| Crystal | Space group | Theory | Unit-cell volume (6 atoms) [Å³] |
|---|---|---|---|
| ZrTaSi2As2 | P4mm | r²SCAN | 102.3 |